First-principles data

Calculations on Hf3C2O in C2/m with r²SCAN+rVV10 yield a conventional cell volume (24 atoms) of 293.0 Å³ and a volume per atom of 12.21 Å³.
Calculations on ordered Cd0.125Zn0.875S0.5Se0.5 in P3m1 with PET-OMat-S (machine-learned potential) yield a conventional cell volume of 361.4 Å³, a number of atoms in the cell of 16 and a volume per atom of 22.59 Å³.
With r2SCAN, we obtain for Ru2Pt3Au2 in Pnma a unit-cell volume of 430.9 Å³ and a number of formula units Z of 4.
With PET-OMat-S (machine-learned potential), we obtain for Mn3FeNi2 in P4/mmm a unit cell volume (6 atoms) of 72.39 Å³.